With r2SCAN meta-GGA, we obtain for rhombohedral Ir1 O12 Y6 (R-3) (at a temperature of 600 K) a lattice thermal conductivity (a) of 2.8 W/(m K), a lattice thermal conductivity (b) of 2.8 W/(m K) and a lattice thermal conductivity (c) of 3.3 W/(m K).
With r2SCAN meta-GGA, we obtain for CuAu-ordered In0.5Ga0.5P (at a temperature of 300 K) a lattice thermal conductivity of 59 W/(m K), an isotopically pure lattice thermal conductivity of 61 W/(m K), a lattice thermal conductivity in 100 nm grains of 15 W/(m K), a lattice thermal diffusivity of 37 mm²/s, an isochoric heat capacity of 1.61 MJ/(m³ K) and a heat capacity weighted anharmonic linewidth percent of frequency of 0.30.
Calculations on hexagonal Mn3Sn (P63/mmc) (at a temperature of 600 K) with r2SCAN meta-GGA (remark: metallic, and in good metals electrons carry most of the heat; the lattice part leaves out scattering by electrons, so may be too high) yield a lattice thermal conductivity (a) of 2.4 W/(m K), a lattice thermal conductivity (b) of 2.4 W/(m K) and a lattice thermal conductivity (c) of 3.1 W/(m K).
Calculations on rhombohedral Ca1 Hg1 O2 (R-3m) (at a temperature of 600 K) with r2SCAN meta-GGA yield a lattice thermal conductivity (a) of 6.6 W/(m K), a lattice thermal conductivity (b) of 6.6 W/(m K) and a lattice thermal conductivity (c) of 9.6 W/(m K).
Calculations on RbHB2P2O9 (P21/c) (at 300 K) with r2SCAN meta-GGA yield a lattice thermal conductivity of 1.4 W/(m K), an isotopically pure lattice thermal conductivity of 1.4 W/(m K), a lattice thermal conductivity in 100 nm grains of 1.3 W/(m K), a lattice thermal diffusivity of 0.73 mm²/s and an isochoric heat capacity of 1.87 MJ/(m³ K).
Calculations on rhombohedral Cr3 Ga1 Te8 Zn2 (R-3m) (at a temperature of 300 K) with r2SCAN+rVV10 yield a lattice thermal conductivity (a) of 5.6 W/(m K), a lattice thermal conductivity (b) of 5.6 W/(m K) and a lattice thermal conductivity (c) of 4.9 W/(m K).
With r2SCAN+rVV10, we obtain for triclinic Ga2 Ni1 Te4 (P1) (at a temperature of 300 K) a lattice thermal conductivity (a) of 2.4 W/(m K), a lattice thermal conductivity (b) of 2.5 W/(m K) and a lattice thermal conductivity (c) of 3.0 W/(m K).
With r2SCAN meta-GGA, we obtain for CdBeS2 (Pna21) (at 600 K) a lattice thermal conductivity (a) of 3.0 W/(m K), a lattice thermal conductivity (b) of 3.6 W/(m K) and a lattice thermal conductivity (c) of 3.3 W/(m K).